crystal, symmetry, system, theory, result
Cs2P2S6, Immm, at 300 K, r²SCAN+rVV10, frequency below which heat is carried (50%) 31 cm-1; frequency below which heat is carried (90%) 78 cm-1
CoMgP₄O₁₂, "C2/c, no. 15", at 600 K, r²SCAN+U, frequency below which heat is carried (90%) 494 cm-1
Ca₄P₆N₁₂S, "I4̄3m, no. 217", at 600 K, r²SCAN, frequency below which heat is carried (50%) 162 cm-1; frequency below which heat is carried (90%) 598 cm-1
Ca₂SrS₃, "Immm, no. 71", at 600 K, r²SCAN, frequency below which heat is carried (50%) 71 cm-1; frequency below which heat is carried (90%) 164 cm-1
ZrPN3, C2/c, at 600 K, r²SCAN, frequency below which heat is carried (50%) 81 cm-1; frequency below which heat is carried (90%) 478 cm-1
AlInBaTe₄, "P4/nbm, no. 125", at 600 K, r²SCAN+rVV10, frequency below which heat is carried (50%) 27 cm-1; frequency below which heat is carried (90%) 69 cm-1
Zn₄CdO₅, "I4̄m2, no. 119", at 300 K, r²SCAN, frequency below which heat is carried (50%) 73 cm-1; frequency below which heat is carried (90%) 159 cm-1
SnCr₂SrO₆, "R3, no. 146", at 600 K, r²SCAN+U, frequency below which heat is carried (50%) 63 cm-1; frequency below which heat is carried (90%) 135 cm-1
NiTi2O5, C2/c, at 300 K, r²SCAN+U, frequency below which heat is carried (50%) 83 cm-1; frequency below which heat is carried (90%) 224 cm-1
cobalt(II) iodate, "P2₁, no. 4", at 600 K, r²SCAN, frequency below which heat is carried (50%) 41 cm-1; frequency below which heat is carried (90%) 108 cm-1
RhTbSr₃O₆, "R3̄c, no. 167", at 300 K, r²SCAN, frequency below which heat is carried (50%) 66 cm-1; frequency below which heat is carried (90%) 163 cm-1
MnTiP₂O₈, "P2₁/m, no. 11", at 300 K, r²SCAN+U, frequency below which heat is carried (50%) 62 cm-1; frequency below which heat is carried (90%) 187 cm-1
LaCN₂Cl, "P2₁/m, no. 11", at 600 K, r²SCAN, frequency below which heat is carried (50%) 62 cm-1; frequency below which heat is carried (90%) 167 cm-1
Sc₄Au₃LaO₁₂, "Im3̄, no. 204", at 300 K, r²SCAN, frequency below which heat is carried (50%) 62 cm-1; frequency below which heat is carried (90%) 191 cm-1
δ-Ni₃Nb, -, at 600 K, r²SCAN, frequency below which heat is carried (50%) 123 cm-1; frequency below which heat is carried (90%) 210 cm-1
MnMgF₄, "P2₁/c, no. 14", at 300 K, r²SCAN+U, frequency below which heat is carried (50%) 82 cm-1; frequency below which heat is carried (90%) 244 cm-1
AlScLa₂O₆, "P2₁/c, no. 14", at 600 K, r²SCAN, frequency below which heat is carried (50%) 68 cm-1; frequency below which heat is carried (90%) 406 cm-1
WZn₂CaN₄, "Pmn2₁, no. 31", at 300 K, r²SCAN, frequency below which heat is carried (50%) 54 cm-1; frequency below which heat is carried (90%) 124 cm-1
Al₄CON₂, "I4̄2m, no. 121", at 600 K, r²SCAN, frequency below which heat is carried (50%) 190 cm-1; frequency below which heat is carried (90%) 353 cm-1
Zr2TiNi4Sb4, I-42m, at 600 K, r²SCAN, frequency below which heat is carried (50%) 55 cm-1; frequency below which heat is carried (90%) 145 cm-1
tetradymite Bi₂Te₂S, -, at 600 K, r²SCAN+rVV10, frequency below which heat is carried (50%) 28 cm-1; frequency below which heat is carried (90%) 105 cm-1
Al₂ZnTe₂Se₂, "P1, no. 1", at 600 K, r²SCAN+rVV10, frequency below which heat is carried (50%) 38 cm-1; frequency below which heat is carried (90%) 76 cm-1
Pt₃BiO₈, "P6₃mc, no. 186", at 300 K, r²SCAN, frequency below which heat is carried (50%) 49 cm-1; frequency below which heat is carried (90%) 192 cm-1